GaPtNd (Pnma)
functional: r²SCAN
unit-cell volume (Z = 4): 248.9 Å³

antiperovskite AlLa₃C
functional: AM05
unit-cell volume: 135.4 Å³
number of formula units Z: 1
volume per atom: 27.07 Å³

Sn₃NiAg₂La₃ (P6̄2m)
functional: BEEF-vdW
unit-cell volume (Z = 1): 230.9 Å³

NbWO4 (I-4m2)
functional: rev-vdW-DF2
unit-cell volume: 135.6 Å³
number of atoms in the cell: 12

Cs3RbO2 (R3m)
functional: r²SCAN+rVV10
unit-cell volume (hexagonal axes, 18 atoms): 559.6 Å³

CoNaKCl₄ (P2₁/m)
functional: r²SCAN+U+rVV10
unit-cell volume (14 atoms): 358.4 Å³

MgSiF6 (R-3)
functional: r²SCAN
unit-cell volume (hexagonal axes, 24 atoms): 269.0 Å³
volume per atom: 11.21 Å³

Al₅Ga₃O₁₂ (Cm)
functional: r²SCAN
unit-cell volume: 388.8 Å³
number of atoms in the cell: 40

Y2Sc2BiS3 (Cmmm)
functional: HSE
unit-cell volume: 346.4 Å³
number of formula units Z: 2

InB2P2Sb (P3m1)
functional: MS0
unit-cell volume (Z = 1): 109.7 Å³

BeSiSb2 (I-42d)
functional: r²SCAN+rVV10
unit-cell volume (16 atoms): 389.1 Å³

Pb₂O₅Se (C2/m)
functional: r²SCAN
unit-cell volume (Z = 4): 531.2 Å³
volume per atom: 16.60 Å³

TlSbO₄ (P2/c)
functional: r²SCAN
unit-cell volume: 155.5 Å³
number of formula units Z: 2
volume per atom: 12.96 Å³

LaRu2GeSi (I4mm)
functional: r²SCAN
unit-cell volume: 183.2 Å³
number of atoms in the cell: 10

H₈Fe₃P₂O₁₂ (P2₁/c)
functional: r²SCAN
unit-cell volume: 446.9 Å³
number of formula units Z: 2

Al₂BaS₂Se₂ (Cccm)
functional: LDA
unit-cell volume: 720.3 Å³
number of formula units Z: 4
volume per atom: 25.73 Å³